Simulation summary

BiMgN$_{4}$SbZn (Pc, No. 7) / r²SCAN / E$_{mix}$ (ref. Mg$_{2}$BiSbN$_{4}$ and Zn$_{2}$BiSbN$_{4}$, both Pmn21): 2.310 meV/atom